{"formula": "La2PS", "sg": "P4/mmm, no. 123", "xc": "r2SCAN+rVV10", "permittivity at 633 nm (ε1)": 4.8, "permittivity at 633 nm (ε2)": 2.8}
{"formula": "intermetallic Ba2Au2Zn3", "sg": "C2/m, no. 12", "xc": "DFT (r2SCAN)", "permittivity at 633 nm (ε1)": -7.7, "permittivity at 633 nm (ε2)": 17}
{"formula": "intermetallic MoOs3", "sg": "P63/mmc, no. 194", "xc": "DFT (r2SCAN)", "permittivity at 633 nm (ε1)": 7.5, "permittivity at 633 nm (ε2)": 21}
{"formula": "calcium cerium nitride Ca2CeN2", "sg": "R-3m, no. 166", "xc": "r2SCAN+rVV10", "permittivity at 633 nm (ε1)": 5.4, "permittivity at 633 nm (ε2)": 2.9}
{"formula": "cubic Laves phase LaAl2", "sg": "Fd-3m, no. 227", "xc": "DFT (r2SCAN)", "permittivity at 633 nm (ε1)": -0.58, "permittivity at 633 nm (ε2)": 24}
{"formula": "Sc4CBr4Cl", "sg": "C2/m, no. 12", "xc": "r2SCAN+rVV10", "permittivity at 633 nm (ε1)": 4.5, "permittivity at 633 nm (ε2)": 6.7}
{"formula": "intermetallic CaMgIn4", "sg": "Immm, no. 71", "xc": "DFT (r2SCAN)", "permittivity at 633 nm (ε1)": -13, "permittivity at 633 nm (ε2)": 35}
{"formula": "lanthanum platinum arsenide LaPt3As", "sg": "I4mm, no. 107", "xc": "DFT (r2SCAN)", "permittivity at 633 nm (ε1)": 1.8, "permittivity at 633 nm (ε2)": 10}
{"formula": "intermetallic MgRhZn4", "sg": "Pmma, no. 51", "xc": "DFT (r2SCAN)", "permittivity at 633 nm (ε1)": -7.8, "permittivity at 633 nm (ε2)": 15}
{"formula": "Sc3HfGeSi7", "sg": "Pmm2", "xc": "DFT (r2SCAN)", "permittivity at 633 nm (ε1)": 1.0, "permittivity at 633 nm (ε2)": 23}
{"formula": "intermetallic Mn2Ni9Al", "sg": "P4/mmm, no. 123", "xc": "DFT (r2SCAN)", "permittivity at 633 nm (ε1)": -1.4, "permittivity at 633 nm (ε2)": 31}
{"formula": "gold phosphide Au2P3", "sg": "C2/m, no. 12", "xc": "DFT (r2SCAN)", "permittivity at 633 nm (ε1)": 18, "permittivity at 633 nm (ε2)": 13}